AgCu2SbTe4 (space group I-42m), 121Sb Mössbauer spectrum | r²SCAN+rVV10 | δ(Sb) relative to InSb -1.86 mm/s | Sb quadrupole coupling constant -0.38 mm/s | EFG V_zz (Sb) 0.86 ×10²¹ V/m² | EFG asymmetry parameter η at the Sb site 0.00
Ca5Au2Sb (space group I4/mcm), 121Sb Mössbauer spectrum | DFT-r2SCAN | δ(Sb) relative to InSb 1.14 mm/s | Sb quadrupole coupling constant -0.29 mm/s | EFG V_zz (Sb) 0.66 ×10²¹ V/m² | EFG asymmetry parameter η at the Sb site 0.00